We ran r²SCAN+U on monoclinic Ba8V7O22 (C2/m) and found that its energy above hull is 0.0 meV/atom and its density is 5.42 g/cm³.
We ran DFT (r2SCAN) on rhombohedral Sr10N5BrCl4 (R-3m) and found that its energy above hull is 0.0 meV/atom, its cohesive energy is 4.07 eV/atom and its density is 4.16 g/cm³.
When C8H4Cu2IN5 (C2/c) is calculated with r²SCAN+rVV10, the energy above hull is 275 meV/atom, the cohesive energy is 5.12 eV/atom, the density is 2.87 g/cm³ and the formation energy with spin-orbit coupling is 0.117 eV/atom.
We ran DFT (r2SCAN) on orthorhombic RaZnOS (Cmcm) and found that its energy above hull is 0.0 meV/atom, its cohesive energy is 4.15 eV/atom, its density is 6.80 g/cm³ and its formation energy with spin-orbit coupling is -1.970 eV/atom.